Computed values

According to HSE06, NaLiSrGeO4 in I-4 has a mean atomic volume of 12.7 Å3/atom. According to r²SCAN, the Sr-Mg-Rh-Zn compound SrMgRhZn2 in P4/mmm has a reflection dip wavelength λ_dip of 420 nm and a minimum reflectance of the dip of 33 %. At the r2SCAN+rVV10 level, the (0001) surface of SrSn2Bi in R-3m shows a surface energy of 0.53 J/m2. According to vdW-DF-cx, Ti4Mo4C3N in I4mm has a D(E) averaged from about 0.4 eV below to about 0.4 eV above EF of 0.377 states/eV per atom. According to rVV10, C10H6S2 in P-1 (at 1 GPa) (remark: without LO-TO splitting) has a top zone-centre optical mode of 3176 cm^-1. According to r²SCAN, the Ti-Pd-Pt compound TiPd6Pt in P4/mmm has a N(EF) with SOC of 1.01 per eV per atom. According to r²SCAN, Ba2CuZn3Sn4 in P-4m2 has a DOS at the Fermi level of 0.27 per eV per atom. At the r2SCAN+rVV10 level, the Mg-Y-Al compound Mg2Y3Al in P-3m1 (remark: doubtful: it includes the strain energy of another functional's geometry) shows an E_form of -0.26 eV atom⁻¹. According to r²SCAN, a (30-31) slab of magnesium rhodium arsenide MgRh6As4 in P-6m2 has a surface energy of 1.33 J/m2. At the HSE06 level, Sr2LuFeO6 in Fm-3m shows a computed bandgap energy of 2.53 eV. At the r2SCAN+U shifted to the HSE06 gap level, the lithium chromium tin chloride LiCrSnCl6 in P-31c shows a long-wavelength index of refraction of 2.07, an electronic dielectric constant of 4.30, a refractive index at 589 nm of 2.22, an optical birefringence (λ → ∞) of 0.031, an optical birefringence at 589 nm of 0.050 and an E_onset (direct absorption, α = 1/μm) of 2.49 eV. At the TPSS level, the Al-Ga compound AlGa in P-6m2 shows a mean atomic volume of 17.0 Å3/atom.